Simulation summary

Task: estimate the PBEsol result for Cd2RhMg3 (P4/mmm).
Answer: formation energy -0.26 eV/atom

Task: estimate the r2SCAN+rVV10 result for ordered Hg0.125Cd0.875S2 (R-3).
Answer: formation energy -0.45 eV/atom

Q: What does HSE06 give for InRb2CsBrCl3 (Pm)?
A: The formation energy is -1.71 eV/atom.

Task: estimate the r²SCAN result for Y9Al3N2 (P-3m1).
Answer: formation energy -0.78 eV/atom

Q: What does PBEsol give for Al2ZnSrO5 (C2)?
A: The formation energy is -2.54 eV/atom.

Q: What does r²SCAN give for Co2FeB (Pnma)?
A: The formation energy is -0.18 eV/atom.

Task: estimate the SevenNet-0+D3(BJ) (machine-learned potential) result for ordered W0.5Mo0.5Se2 (P-6m2) (P-6m2 configuration, 50% heteroatomic pairs).
Answer: formation energy -0.70 eV/atom

Task: estimate the r²SCAN result for Pd8AgAu2 (C2/m).
Answer: formation energy -0.04 eV/atom

Q: What does SCAN give for Fe2P2O7 (P21/c) (remark: doubtful: it includes the strain energy of another functional's geometry)?
A: The formation energy is -2.15 eV/atom.

Task: estimate the RPA@PBEsol result for CoCrTi2 (P4/mmm) (remark: doubtful: it includes the strain energy of another functional's geometry).
Answer: formation energy -0.17 eV/atom

In experiments on GdN (Fm-3m), the formation enthalpy is -331 kJ/mol (rock salt).
Task: estimate the HSE06+D3 result for rock salt GdN.
Answer: formation energy -1.80 eV/atom

Task: estimate the rev-vdW-DF2 result for SnIn3Pt4 (I4/mmm) (remark: doubtful: it includes the strain energy of another functional's geometry).
Answer: formation energy -0.22 eV/atom

Q: What does PBEsol give for Ba2SnGe (Amm2)?
A: The formation energy is -0.69 eV/atom.

Task: estimate the HSE06 result for ordered ScCuSTe0.5Se0.5 (Cm).
Answer: formation energy -1.32 eV/atom

Q: What does PBEsol give for Heusler GaFe2Mn (remark: not the ground state)?
A: The formation energy is -0.13 eV/atom.

Q: What does PBEsol give for ZrSrBa5O8 (Immm)?
A: The formation energy is -2.84 eV/atom.

Task: estimate the r²SCAN result for Sm3Zn11 (Immm).
Answer: formation energy -0.38 eV/atom

Q: What does HSE06 give for double perovskite Ba2NaO6I?
A: The formation energy is -1.83 eV/atom.

Task: estimate the r2SCAN+SOC result for ZnAg2SiS2Se2 (C2).
Answer: formation energy -0.52 eV/atom

Q: What does RPA@r2SCAN give for AlCdRhIr (F-43m)?
A: The formation energy is -0.44 eV/atom.

Task: estimate the PBEsol result for IrCoTi2La (Cmcm).
Answer: formation energy -0.50 eV/atom

Q: What does LDA give for HfTi2Si3 (C2) (remark: doubtful: it includes the strain energy of another functional's geometry)?
A: The formation energy is -0.84 eV/atom.

Q: What does HSE06 give for Al3AgNi2 (P3m1)?
A: The formation energy is -0.20 eV/atom.

Q: What does MS-PBEl give for Co6WTa (Pmm2) (remark: doubtful: it includes the strain energy of another functional's geometry)?
A: The formation energy is -0.11 eV/atom.

Task: estimate the PET-OMat-S (machine-learned potential) result for RhLaBa2 (P4/nmm).
Answer: formation energy -0.33 eV/atom

Q: What does optPBE-vdW give for ordered Ba4RhAs0.5P0.5 (P-1) (remark: doubtful: it includes the strain energy of another functional's geometry)?
A: The formation energy is -0.57 eV/atom.

Q: What does MS-PBEl give for Au3Si (I4/mcm) (remark: doubtful: it includes the strain energy of another functional's geometry)?
A: The formation energy is 0.11 eV/atom.

Q: What does r²SCAN give for Zn3Au2Y3 (Cmcm)?
A: The formation energy is -0.64 eV/atom.

Task: estimate the r²SCAN result for PtFe2 (P6_3/mmc).
Answer: formation energy -0.13 eV/atom

Q: What does RPA@r2SCAN give for HgSiF6 (R-3) (remark: doubtful: it includes the strain energy of another functional's geometry)?
A: The formation energy is -2.65 eV/atom.

Task: estimate the HSE06 result for LuAsSb (P4/nmm).
Answer: formation energy -0.75 eV/atom

Q: What does r²SCAN give for HgAg2GeSe4 (I-42m)?
A: The formation energy is -0.11 eV/atom.